First-principles data

r²SCAN run on Al2AuCu6 (P-1) finished: shortest Cu–Cu distance = 2.52 Å, Cu–Al nearest-neighbor distance = 2.53 Å, Cu–Au nearest-neighbor distance = 2.65 Å
WC run on GeInLiSe4 (I-4) finished: elastic stiffness c13 = 25.68 GPa, elastic stiffness c33 = 45.46 GPa, elastic stiffness c44 = 23.43 GPa, Poisson's ratio (Voigt–Reuss–Hill average) = 0.275, vL (polycrystal) = 3.276 km s⁻¹, transverse sound velocity vt of the polycrystalline aggregate = 1.825 km s⁻¹
r²SCAN run on Fe3Sc2V (P63/mmc) finished: elastic stiffness C11 = 202 GPa, elastic stiffness C12 = 61.1 GPa, elastic stiffness C13 = 51.1 GPa, elastic stiffness C33 = 161 GPa, elastic stiffness C44 = 41.2 GPa
r²SCAN run on CuH2O12Se4Sr2 (P-1) finished: elastic stiffness C44 = 10.4 GPa, elastic stiffness C55 = 25.0 GPa, elastic stiffness C66 = 21.3 GPa, elastic stiffness C14 = 1.4 GPa, elastic stiffness C15 = 3.6 GPa, elastic stiffness C16 = -8.5 GPa
r²SCAN run on BiIn6Mg2 (C2/m) finished: interband ε2 at 0.5 eV = 218, interband ε2 at 0.75 eV = 123, interband ε2 at 1 eV = 79, interband ε2 at 1.25 eV = 55, interband ε2 at 1.5 eV = 44, interband ε2 at 2 eV = 20
AMSET without the carriers' screening of phonons (r2SCAN's bands fitted to HSE06's, with spin-orbit coupling) run on Ba4P2Pd (I-42d), temperature: 600, bands: hse06, carriers: electrons, doping: 19 finished: AMSET-predicted Seebeck coefficient α at 600 K for 10¹⁹ cm⁻³ electron doping = -387 uV/K, AMSET-calculated power factor (PF) at 600 K, maximised over electron concentration = 11.0 μW/(cm K²), n-type PF_max at 600 K (AMSET, best axis) = 28.6 μW/(cm K²), AMSET peak σS² along the most favourable axis divided by σS² along the least favourable axis at equal n-type doping and 600 K = 12.9, peak dimensionless figure of merit for electron carriers at 600 K with an assumed phonon thermal conductivity κph = 0.49
r²SCAN run on (100) Au4Ba3 surface (Immm), slab thickness = 10.9 Å finished: computed energy gap = 0.00 eV
SevenNet-l3i5+D3(BJ) (machine-learned potential) run on I6MgNaSc (P312) finished: elastic stiffness c44 = 7.40 GPa, Poisson's ratio (Voigt–Reuss–Hill average) = 0.332, vL (polycrystal) = 2.725 km s⁻¹, transverse sound velocity vt of the polycrystalline aggregate = 1.368 km s⁻¹, Debye temperature from elastic wave velocities = 138.8 K
r²SCAN run on H3K2O8PSe (Pc) finished: number of 3p electrons per potassium atom in filled states = 6.0, band center ε_3p − E_VBM of occupied K states = -10.50 eV, number of 1s electrons per hydrogen atom in filled states = 0.4, band center ε_1s − E_VBM of occupied H states = -7.49 eV, number of 3p electrons per phosphorus atom in filled states = 1.1, band center ε_3p − E_VBM of occupied P states = -5.38 eV
r²SCAN run on Y3Pd2Ag (Cmmm) finished: average Bader volume of Y = 16.0 Å^3, average Bader volume of Pd = 28.6 Å^3, average Bader volume of Ag = 27.9 Å^3
HSE run on zircon LuO4V, N replacing O finished: (1+/0) CTL above the VBM = 1.43 eV, (1+/0) CTL below the CBM = 3.05 eV, (0/1-) CTL above the VBM = 2.27 eV, (0/1-) CTL below the CBM = 2.21 eV
r²SCAN run on CaFe2O4-type BaGd2O4 finished: energy above hull (E_hull) = 0.0 meV atom⁻¹, cohesive energy per atom = 6.54 eV/atom, volumetric mass density = 7.57 g/cc
r²SCAN run on SSc (P63/mmc) finished: lattice parameter along the a axis = 3.615 Å, lattice constant c = 6.369 Å, volumetric mass density = 3.548 g/cc, average nearest-neighbor distance ⟨dNN⟩ = 2.625 Å, average distance between S and its 6 nearest neighbours = 2.625 Å; vs experiment: SSc (Fm-3m): density 3.59 g/cm³ (pycnometry)
r²SCAN run on Ga7Mg (Fm-3m) finished: Mg-site Vzz = 0.00 ×10²¹ V/m²
r2SCAN + spin-orbit coupling run on Ag2HgSeSiTe3 (Cm), electrons in the conduction band (remark: The undoped crystal's own electrons and holes change the coefficient by 10 μV/K or more up to 10¹⁸ per cm³ at 600 K and up to 10¹⁹ at 900 K, and the second set's often at heavier doping and lower temperature too. Those values hang on the gap, and on giving electrons and holes the same relaxation time. r2SCAN usually makes a gap too narrow. HSE06 gives these bands a gap of 0.83 eV) finished: maximum power factor per unit relaxation time (PF/τ) at 300 K = 7.4 ×10¹⁰ W/(m K² s), maximum power factor per unit relaxation time (PF/τ) at 600 K = 24 ×10¹⁰ W/(m K² s), maximum power factor per unit relaxation time (PF/τ) at 900 K = 41 ×10¹⁰ W/(m K² s)
MACE-MPA-0 (machine-learned potential) run on Mg4OTe3 (R3m) finished: softest optical mode frequency at q = 0 (negative if unstable) = -213.3 cm⁻¹